Ag₄SiO₄ [P4₂/n] | DFT-PBE | total magnetic moment 0.00 μB per formula unit
ScSbO₄ [I4₁md] | DFT-r2SCAN | total magnetic moment 0.00 μB per formula unit